First-principles data

amorphous Ge26Si23Te51 by r2SCAN+rVV10 (remark: a learned potential made the glass; this method failed its lab check; its conductivities tend to be low) => 100 K thermal conductivity by the Allen-Feldman (AF) method 0.127 W/m-K, 150 K thermal conductivity by the Allen-Feldman (AF) method 0.133 W/m-K, 200 K thermal conductivity by the Allen-Feldman (AF) method 0.136 W/m-K, 250 K thermal conductivity by the Allen-Feldman (AF) method 0.138 W/m-K, 400 K thermal conductivity by the Allen-Feldman (AF) method 0.139 W/m-K, 500 K thermal conductivity by the Allen-Feldman (AF) method 0.140 W/m-K
amorphous 62.1SnO2–19.3Al2O3–18.6In2O3 (mol%) by r2SCAN+rVV10 (remark: a learned potential made the glass; this method failed its lab check; its conductivities tend to be low) => 600 K thermal conductivity by the Allen-Feldman (AF) method 0.948 W/m-K
amorphous Al49Si32Hf19 oxynitride with 20% N by r2SCAN+rVV10 (remark: a learned potential made the glass; this method failed its lab check; its conductivities tend to be low) => 100 K thermal conductivity by the Allen-Feldman (AF) method 0.397 W/m-K, 150 K thermal conductivity by the Allen-Feldman (AF) method 0.605 W/m-K, 200 K thermal conductivity by the Allen-Feldman (AF) method 0.765 W/m-K, 250 K thermal conductivity by the Allen-Feldman (AF) method 0.884 W/m-K, 400 K thermal conductivity by the Allen-Feldman (AF) method 1.09 W/m-K, 500 K thermal conductivity by the Allen-Feldman (AF) method 1.16 W/m-K
amorphous 49.4SnO2–16.9Ga2O3–13In2O3–20.8ZnO (mol%) by r2SCAN+rVV10 (remark: a learned potential made the glass; this method failed its lab check; its conductivities tend to be low) => 600 K thermal conductivity by the Allen-Feldman (AF) method 0.932 W/m-K
amorphous Hf57Al43 oxynitride with 50% N by r2SCAN+rVV10 (remark: a learned potential made the glass; this method failed its lab check; its conductivities tend to be low) => 100 K thermal conductivity by the Allen-Feldman (AF) method 0.344 W/m-K, 150 K thermal conductivity by the Allen-Feldman (AF) method 0.489 W/m-K, 200 K thermal conductivity by the Allen-Feldman (AF) method 0.608 W/m-K, 250 K thermal conductivity by the Allen-Feldman (AF) method 0.702 W/m-K, 400 K thermal conductivity by the Allen-Feldman (AF) method 0.863 W/m-K, 500 K thermal conductivity by the Allen-Feldman (AF) method 0.916 W/m-K
a-As50Te42Se8 by r2SCAN+rVV10 (remark: a learned potential made the glass; this method failed its lab check; its conductivities tend to be low) => 100 K thermal conductivity by the Allen-Feldman (AF) method 0.126 W/m-K, 150 K thermal conductivity by the Allen-Feldman (AF) method 0.131 W/m-K, 200 K thermal conductivity by the Allen-Feldman (AF) method 0.133 W/m-K, 250 K thermal conductivity by the Allen-Feldman (AF) method 0.134 W/m-K, 400 K thermal conductivity by the Allen-Feldman (AF) method 0.135 W/m-K, 500 K thermal conductivity by the Allen-Feldman (AF) method 0.136 W/m-K
amorphous Si51Sr34Al15 oxide by r2SCAN+rVV10 (remark: a learned potential made the glass; this method failed its lab check; its conductivities tend to be low) => 600 K thermal conductivity by the Allen-Feldman (AF) method 0.783 W/m-K
a-Sn15Se85 by r2SCAN+rVV10 (remark: a learned potential made the glass; this method failed its lab check; its conductivities tend to be low) => 100 K thermal conductivity by the Allen-Feldman (AF) method 0.119 W/m-K, 150 K thermal conductivity by the Allen-Feldman (AF) method 0.124 W/m-K, 200 K thermal conductivity by the Allen-Feldman (AF) method 0.126 W/m-K, 250 K thermal conductivity by the Allen-Feldman (AF) method 0.127 W/m-K, 400 K thermal conductivity by the Allen-Feldman (AF) method 0.129 W/m-K, 500 K thermal conductivity by the Allen-Feldman (AF) method 0.129 W/m-K
amorphous Sb30Te70 by r2SCAN+rVV10 (remark: a learned potential made the glass; this method failed its lab check; its conductivities tend to be low) => 600 K thermal conductivity by the Allen-Feldman (AF) method 0.163 W/m-K
a-Si47C30N17H6 (density 2.497 g/cm³) by r2SCAN+rVV10 (remark: a learned potential made the glass; this method failed its lab check; its conductivities tend to be low) => 600 K thermal conductivity by the Allen-Feldman (AF) method 1.33 W/m-K
a-Sb20Te66Se14 by r2SCAN+rVV10 (remark: a learned potential made the glass; this method failed its lab check; its conductivities tend to be low) => 100 K thermal conductivity by the Allen-Feldman (AF) method 0.143 W/m-K, 150 K thermal conductivity by the Allen-Feldman (AF) method 0.149 W/m-K, 200 K thermal conductivity by the Allen-Feldman (AF) method 0.151 W/m-K, 250 K thermal conductivity by the Allen-Feldman (AF) method 0.152 W/m-K, 400 K thermal conductivity by the Allen-Feldman (AF) method 0.153 W/m-K, 500 K thermal conductivity by the Allen-Feldman (AF) method 0.153 W/m-K
amorphous Sb38Ge27S35 by r2SCAN+rVV10 (remark: a learned potential made the glass; this method failed its lab check; its conductivities tend to be low) => 600 K thermal conductivity by the Allen-Feldman (AF) method 0.169 W/m-K
amorphous 36.2Al2O3–29SiO2–26.1HfO2–8.7La2O3 (mol%) by r2SCAN+rVV10 (remark: a learned potential made the glass; this method failed its lab check; its conductivities tend to be low) => 100 K thermal conductivity by the Allen-Feldman (AF) method 0.376 W/m-K, 150 K thermal conductivity by the Allen-Feldman (AF) method 0.556 W/m-K, 200 K thermal conductivity by the Allen-Feldman (AF) method 0.693 W/m-K, 250 K thermal conductivity by the Allen-Feldman (AF) method 0.795 W/m-K, 400 K thermal conductivity by the Allen-Feldman (AF) method 0.967 W/m-K, 500 K thermal conductivity by the Allen-Feldman (AF) method 1.02 W/m-K
a-As32Ge30Te38 by r2SCAN+rVV10 (remark: a learned potential made the glass; this method failed its lab check; its conductivities tend to be low) => 100 K thermal conductivity by the Allen-Feldman (AF) method 0.144 W/m-K, 150 K thermal conductivity by the Allen-Feldman (AF) method 0.151 W/m-K, 200 K thermal conductivity by the Allen-Feldman (AF) method 0.154 W/m-K, 250 K thermal conductivity by the Allen-Feldman (AF) method 0.156 W/m-K, 400 K thermal conductivity by the Allen-Feldman (AF) method 0.158 W/m-K, 500 K thermal conductivity by the Allen-Feldman (AF) method 0.158 W/m-K
amorphous 75Ta2O5–25Al2O3 (mol%) by r2SCAN+rVV10 (remark: a learned potential made the glass; this method failed its lab check; its conductivities tend to be low) => 100 K thermal conductivity by the Allen-Feldman (AF) method 0.346 W/m-K, 150 K thermal conductivity by the Allen-Feldman (AF) method 0.470 W/m-K, 200 K thermal conductivity by the Allen-Feldman (AF) method 0.561 W/m-K, 250 K thermal conductivity by the Allen-Feldman (AF) method 0.629 W/m-K, 400 K thermal conductivity by the Allen-Feldman (AF) method 0.750 W/m-K, 500 K thermal conductivity by the Allen-Feldman (AF) method 0.791 W/m-K
a-Ge21As20S59 by r2SCAN+rVV10 (remark: a learned potential made the glass; this method failed its lab check; its conductivities tend to be low) => 100 K thermal conductivity by the Allen-Feldman (AF) method 0.160 W/m-K, 150 K thermal conductivity by the Allen-Feldman (AF) method 0.179 W/m-K, 200 K thermal conductivity by the Allen-Feldman (AF) method 0.190 W/m-K, 250 K thermal conductivity by the Allen-Feldman (AF) method 0.197 W/m-K, 400 K thermal conductivity by the Allen-Feldman (AF) method 0.205 W/m-K, 500 K thermal conductivity by the Allen-Feldman (AF) method 0.207 W/m-K
amorphous 60.8Al2O3–33.3HfO2–5.8Y2O3 (mol%) by r2SCAN+rVV10 (remark: a learned potential made the glass; this method failed its lab check; its conductivities tend to be low) => 100 K thermal conductivity by the Allen-Feldman (AF) method 0.423 W/m-K, 150 K thermal conductivity by the Allen-Feldman (AF) method 0.648 W/m-K, 200 K thermal conductivity by the Allen-Feldman (AF) method 0.825 W/m-K, 250 K thermal conductivity by the Allen-Feldman (AF) method 0.958 W/m-K, 400 K thermal conductivity by the Allen-Feldman (AF) method 1.18 W/m-K, 500 K thermal conductivity by the Allen-Feldman (AF) method 1.26 W/m-K
amorphous 90.1TiO2–9.9Bi2O3 (mol%) by r2SCAN+rVV10 (remark: a learned potential made the glass; this method failed its lab check; its conductivities tend to be low) => 600 K thermal conductivity by the Allen-Feldman (AF) method 1.20 W/m-K
a-Ge43Se36Te21 by r2SCAN+rVV10 (remark: a learned potential made the glass; this method failed its lab check; its conductivities tend to be low) => 100 K thermal conductivity by the Allen-Feldman (AF) method 0.151 W/m-K, 150 K thermal conductivity by the Allen-Feldman (AF) method 0.160 W/m-K, 200 K thermal conductivity by the Allen-Feldman (AF) method 0.163 W/m-K, 250 K thermal conductivity by the Allen-Feldman (AF) method 0.165 W/m-K, 400 K thermal conductivity by the Allen-Feldman (AF) method 0.167 W/m-K, 500 K thermal conductivity by the Allen-Feldman (AF) method 0.167 W/m-K
a-Sb50Se50 by r2SCAN+rVV10 (remark: a learned potential made the glass; this method failed its lab check; its conductivities tend to be low) => 600 K thermal conductivity by the Allen-Feldman (AF) method 0.172 W/m-K
amorphous 59.7SiO2–29.8CaO–10.5La2O3 (mol%) by r2SCAN+rVV10 (remark: a learned potential made the glass; this method failed its lab check; its conductivities tend to be low) => 600 K thermal conductivity by the Allen-Feldman (AF) method 0.786 W/m-K
a-C78H22 (density 1.914 g/cm³) by r2SCAN+rVV10 (remark: a learned potential made the glass; this method failed its lab check; its conductivities tend to be low) => 100 K thermal conductivity by the Allen-Feldman (AF) method 0.402 W/m-K, 150 K thermal conductivity by the Allen-Feldman (AF) method 0.677 W/m-K, 200 K thermal conductivity by the Allen-Feldman (AF) method 0.935 W/m-K, 250 K thermal conductivity by the Allen-Feldman (AF) method 1.16 W/m-K, 400 K thermal conductivity by the Allen-Feldman (AF) method 1.64 W/m-K, 500 K thermal conductivity by the Allen-Feldman (AF) method 1.83 W/m-K
a-Si13In10As6S71 by r2SCAN+rVV10 (remark: a learned potential made the glass; this method failed its lab check; its conductivities tend to be low) => 600 K thermal conductivity by the Allen-Feldman (AF) method 0.182 W/m-K
a-Sb43Ag7Se50 by r2SCAN+rVV10 (remark: a learned potential made the glass; this method failed its lab check; its conductivities tend to be low) => 600 K thermal conductivity by the Allen-Feldman (AF) method 0.176 W/m-K